First-principles data

## alpha-cristobalite BeF2 (P41212)
DFT-r2SCAN results
CBM effective mass: 0.68 m0

## ordered Ba0.5Sr0.5Al2O4 (P-31m)
DFT (LDA) results
CBM effective mass: 0.40 m0